Calculated properties

When OsSi(100)/RuAl₂(111) is calculated with r2SCAN+rVV10 with HSE06 band edges, the valence-band offset (OsSi minus RuAl₂) is -0.49 eV and the conduction-band offset (OsSi minus RuAl₂) is -0.29 eV. When MgI₂(011̄1)/BaZnOS(010) is calculated with r2SCAN+rVV10 with HSE06 band edges, the valence-band offset (MgI₂ minus BaZnOS) is -0.18 eV and the conduction-band offset (MgI₂ minus BaZnOS) is 0.58 eV. When MnTiO₃(101̄4)/Cs₂SnCl₆(110) is calculated with r2SCAN+rVV10 with HSE06 band edges, the valence-band offset (MnTiO₃ minus Cs₂SnCl₆) is 2.11 eV and the conduction-band offset (MnTiO₃ minus Cs₂SnCl₆) is 1.54 eV. We ran r2SCAN+rVV10 with HSE06 band edges on Ba₃As₂O₈(0001)/Si(111) and found that its valence-band offset (Ba₃As₂O₈ minus Si) is -1.31 eV and its conduction-band offset (Ba₃As₂O₈ minus Si) is 3.84 eV.